Task: estimate the r²SCAN+U result for tetragonal CoBaF4 (I4/mcm, No. 140).
Answer: electron DOS effective mass 2.1 m_e, Nc at 300 K 7.9e+19 cm⁻³, CB1–CB2 separation within the CBM spin channel 0.03 eV, absolute energy difference between the majority- and minority-spin conduction band edges 0.78 eV, hole effective mass mh* 12 m_e and effective hole mass for density of states calculations 7.2 m_e

Task: estimate the r²SCAN+rVV10 result for triclinic C13H11ClO4 (P-1, No. 2).
Answer: electron DOS effective mass 3.2 m_e, Nc at 300 K 1.5e+20 cm⁻³, energy of the next conduction band above the lowest one 0.03 eV, hole effective mass mh* 5.9 m_e, effective hole mass for density of states calculations 8.1 m_e and effective density of states in the valence band at 300 K 5.8e+20 cm⁻³

Q: What does r²SCAN+rVV10 give for orthorhombic ReCsBr4 (Pbca, No. 61)?
A: The electron DOS effective mass is 12 m_e, the Nc at 300 K is 1e+21 cm⁻³, the CB1–CB2 separation within the CBM spin channel is 0.00 eV, the hole effective mass mh* is 5.4 m_e, the effective hole mass for density of states calculations is 4.8 m_e and the effective density of states in the valence band at 300 K is 2.6e+20 cm⁻³.

Task: estimate the r²SCAN+U result for monoclinic WLi5O5 (C2/m, No. 12).
Answer: electron DOS effective mass 3.5 m_e, Nc at 300 K 1.6e+20 cm⁻³, CB1–CB2 separation within the CBM spin channel 0.54 eV, hole effective mass mh* 5.2 m_e, effective hole mass for density of states calculations 11 m_e and effective density of states in the valence band at 300 K 9.6e+20 cm⁻³

Task: estimate the r²SCAN+rVV10 result for tetragonal HgFr2Cl4 (I4/mmm, No. 139).
Answer: electron DOS effective mass 0.60 m_e, Nc at 300 K 1.2e+19 cm⁻³, energy of the next conduction band above the lowest one 2.88 eV, hole effective mass mh* 0.60 m_e, effective hole mass for density of states calculations 1.6 m_e and effective density of states in the valence band at 300 K 4.9e+19 cm⁻³

Task: estimate the r²SCAN+rVV10 result for triclinic C15H13Cl2NOS (P-1, No. 2).
Answer: electron DOS effective mass 3.5 m_e, Nc at 300 K 1.6e+20 cm⁻³, energy of the next conduction band above the lowest one 0.10 eV, hole effective mass mh* 12 m_e, effective hole mass for density of states calculations 12 m_e and effective density of states in the valence band at 300 K 1.1e+21 cm⁻³

Q: What does r²SCAN+U give for rhombohedral AcMo3B4O12 (R32, No. 155)?
A: The electron DOS effective mass is 12 m_e, the Nc at 300 K is 9.9e+20 cm⁻³, the CB1–CB2 separation within the CBM spin channel is 0.04 eV, the hole effective mass mh* is 12 m_e, the effective hole mass for density of states calculations is 8.8 m_e and the effective density of states in the valence band at 300 K is 6.6e+20 cm⁻³.

Q: What does r²SCAN give for tetragonal Ta4ZrBa3O15 (P4/mbm, No. 127)?
A: The electron DOS effective mass is 2.6 m_e, the Nc at 300 K is 1e+20 cm⁻³, the energy of the next conduction band above the lowest one is 0.00 eV, the hole effective mass mh* is 0.64 m_e, the effective hole mass for density of states calculations is 4.0 m_e and the effective density of states in the valence band at 300 K is 2e+20 cm⁻³.

Q: What does r²SCAN give for Li3NpV2S6 (C2/m)?
A: The electron DOS effective mass is 13 m_e, the Nc at 300 K is 1.1e+21 cm⁻³, the CB1–CB2 separation within the CBM spin channel is 0.56 eV, the hole effective mass mh* is 9.9 m_e, the effective hole mass for density of states calculations is 13 m_e and the effective density of states in the valence band at 300 K is 1.2e+21 cm⁻³.

Task: estimate the r²SCAN result for tetragonal PbRb (I41/acd, No. 142).
Answer: electron DOS effective mass 0.98 m_e, Nc at 300 K 2.4e+19 cm⁻³, energy of the next conduction band above the lowest one 0.00 eV, hole effective mass mh* 0.55 m_e, effective hole mass for density of states calculations 0.47 m_e and effective density of states in the valence band at 300 K 8.1e+18 cm⁻³

Task: estimate the r²SCAN result for monoclinic Sn4C2O12P2 (P21/c, No. 14).
Answer: electron DOS effective mass 13 m_e, Nc at 300 K 1.1e+21 cm⁻³, energy of the next conduction band above the lowest one 0.00 eV, hole effective mass mh* 2.0 m_e, effective hole mass for density of states calculations 1.9 m_e and effective density of states in the valence band at 300 K 6.8e+19 cm⁻³

Q: What does r²SCAN give for orthorhombic Na5IO4Cl2 (Amm2, No. 38)?
A: The electron DOS effective mass is 5.9 m_e, the Nc at 300 K is 3.6e+20 cm⁻³, the energy of the next conduction band above the lowest one is 0.95 eV, the hole effective mass mh* is 14 m_e, the effective hole mass for density of states calculations is 10 m_e and the effective density of states in the valence band at 300 K is 8.3e+20 cm⁻³.

Task: estimate the r²SCAN+rVV10 result for Mg2IBr3 (P-3m1).
Answer: electron DOS effective mass 0.30 m_e, Nc at 300 K 4e+18 cm⁻³, energy of the next conduction band above the lowest one 0.39 eV, hole effective mass mh* 2.2 m_e, effective hole mass for density of states calculations 7.5 m_e and effective density of states in the valence band at 300 K 5.1e+20 cm⁻³

Q: What does r²SCAN+rVV10 give for monoclinic C8H22N2O7 (P21, No. 4)?
A: The electron DOS effective mass is 9.2 m_e, the Nc at 300 K is 7.1e+20 cm⁻³, the energy of the next conduction band above the lowest one is 0.00 eV, the hole effective mass mh* is 18 m_e, the effective hole mass for density of states calculations is 16 m_e and the effective density of states in the valence band at 300 K is 1.6e+21 cm⁻³.

Q: What does r²SCAN give for K3Ir2H9 (P63/mmc)?
A: The electron DOS effective mass is 2.5 m_e, the Nc at 300 K is 1e+20 cm⁻³, the energy of the next conduction band above the lowest one is 0.29 eV, the effective hole mass for density of states calculations is 43 m_e, the effective density of states in the valence band at 300 K is 7e+21 cm⁻³ and the energy separation between the two highest valence bands is 0.00 eV.

Task: estimate the r²SCAN+rVV10 result for monoclinic NpGa2SrBr8 (P2/m, No. 10).
Answer: electron DOS effective mass 15 m_e, Nc at 300 K 1.4e+21 cm⁻³, CB1–CB2 separation within the CBM spin channel 0.00 eV, hole effective mass mh* 2.7 m_e, effective hole mass for density of states calculations 3.2 m_e and effective density of states in the valence band at 300 K 1.4e+20 cm⁻³